[r2SCAN+rVV10] Cs2FeTe2 (space group No. 72): electron effective mass m* = 11.00 mₑ
[DFT-r2SCAN] Na2NdHoO4 (space group No. 119): electron effective mass m* = 0.41 mₑ
[DFT-r2SCAN] Y3Ag4MnS8 (space group C2/m): electron effective mass m* = 0.42 mₑ
[r2SCAN+U] Li3MnNbO6 (space group No. 5): electron effective mass m* = 3.10 mₑ
[DFT-r2SCAN] SrAg2Se2 (space group No. 15): electron effective mass m* = 0.20 mₑ
[DFT-r2SCAN] LaZn2PN4 (space group I-42m): electron effective mass m* = 0.35 mₑ
[r2SCAN+rVV10] K2CaZrSe4 (space group No. 10): electron effective mass m* = 0.65 mₑ
[DFT-PBEsol] YBiO2Te (space group No. 11): electron effective mass m* = 0.83 mₑ